r2SCAN+rVV10, from the Fermi surface predicts that WNbO2Cl4 in Cm has a mean plasma frequency of 2.69 eV.
r2SCAN, from the Fermi surface gives PaGeSb in P4/nmm a mean plasma frequency of 3.48 eV.
r2SCAN, from the Fermi surface gives Ni8MnY3 in R-3m a mean plasma frequency of 2.60 eV.
r2SCAN, from the Fermi surface predicts that OsSr2N3 in Imm2 has a mean plasma frequency of 3.12 eV.
r2SCAN, from the Fermi surface predicts that SnRuTh in Pnma has a mean plasma frequency of 1.78 eV.
PBEsol, from the Fermi surface predicts that Zr7Zn in Cmm2 has a mean plasma frequency of 2.14 eV.
r2SCAN, from the Fermi surface gives Cd6Cs2As5 in R3m a mean plasma frequency of 1.49 eV.
r2SCAN+rVV10, from the Fermi surface predicts that YCBr in C2/m has a mean plasma frequency of 3.80 eV.
r2SCAN, from the Fermi surface gives AuAgMn3 in I4mm a mean plasma frequency of 4.14 eV.
r2SCAN, from the Fermi surface gives Mn2AgHg in Fm-3m a mean plasma frequency of 5.70 eV.
r2SCAN, from the Fermi surface predicts that NaIrO3 in Pm-3m has a mean plasma frequency of 4.49 eV.
r2SCAN, from the Fermi surface gives C15 HfV2 in Fd-3m a mean plasma frequency of 3.36 eV.
r2SCAN, from the Fermi surface gives MnWP2 in P63/mmc a mean plasma frequency of 3.00 eV.
r2SCAN, from the Fermi surface gives ReTaC2 in P-6m2 a mean plasma frequency of 1.78 eV.
r2SCAN+rVV10, from the Fermi surface gives CoYC in P42/mmc a mean plasma frequency of 2.31 eV.
r2SCAN, from the Fermi surface gives orthorhombic SnTi3 a mean plasma frequency of 1.83 eV.